r2SCAN with HSE06 band edges gives substitutional Si on the Al site (Si_{Al}) in monoclinic aluminum niobate [#12] (remark: further charges may be stable) a zero-phonon transition energy for hole capture by the q = 0 defect of 3.75 eV, a relaxation energy for hole capture in charge state 0 of 0.87 eV, a mean energy of the phonons coupled to hole capture by a centre of charge 0 of 88 meV, a lower bound on the HR factor for hole capture at charge 0 of 9.8, a classical barrier for nonradiative hole capture in charge state 0 of 2.40 eV and a PL band maximum ħω_max for radiative capture of a VBM hole in charge state 0 of 2.89 eV.